Computed values

We ran LDA on PtRuAl2 (Fm-3m) and found that its enthalpy of formation is -0.9 eV/atom.
When B on Al's site next to Be on Al's site in wurtzite AlN (P63mc) is calculated with HSE06, the total magnetization for charge state q = 0 is 1 μ_B and the total magnetization for charge state q = -1 is 0 μ_B.